Simulation summary

EuRuTeO6 (P-31c, #163) by DFT-r2SCAN => minimum tellurium–oxygen bond distance d_min 1.95 Å, minimum ruthenium–oxygen bond distance d_min 2.01 Å, minimum europium–oxygen bond distance d_min 2.43 Å